| Formula | Symmetry | Theory | Bulk modulus [GPa] |
|---|---|---|---|
| intermetallic YCu4In | F-43m | r2SCAN | 116 |
| zirconium selenide (Zr3Se) | P42/n | r2SCAN | 121 |
| Ni4Sb3Se5 | R3 | r2SCAN | 97 |
| zirconium fluoride (ZrF4) | P-1 | r2SCAN | 79 |
| strontium calcium magnesium fluoride (SrCa2MgF8) | P2/m | r2SCAN | 84 |
| intermetallic MgMoRh2 | P4/mmm | r2SCAN | 178 |
| lead germanide (Pb2Ge3) | C2/m | PET-OMAD-S (machine-learned potential) | 44 |
| cadmium beryllium selenide (CdBeSe2) | Pna21 | r2SCAN | 64 |